vdW-DF-C09 run on Nb2S3Se [#156] finished: volume of the conventional unit cell = 233.7 Å³, number of formula units Z = 2, volume per atom = 19.47 Å³
r2SCAN+rVV10 run on YHfSnN3 [P1] finished: volume of the unit cell = 1204 Å³, number of formula units Z = 12
MS-PBEl run on BaSn2 [Fd-3m] finished: unit-cell volume = 765.3 Å³, number of atoms in the cell = 24, volume per atom = 31.89 Å³
r²SCAN run on ferroelectric LiNbO3 [R3c] finished: unit-cell volume (hexagonal axes) = 317.4 Å³, number of atoms in the cell = 30, volume per atom = 10.58 Å³
GGA-PBEsol run on AgBSe2 [#15] finished: unit cell volume = 331.5 Å³, number of formula units Z = 4
GGA-PBEsol run on GaAlS2Se [#8] finished: volume of the unit cell (Z = 2) = 224.5 Å³
MACE-MPA-0 (machine-learned potential) run on Tl2InI3 [#65] finished: cell volume (Z = 2) = 472.4 Å³
r²SCAN run on PaCr4C4 [#87] finished: unit cell volume (18 atoms) = 197.6 Å³, volume per atom = 10.98 Å³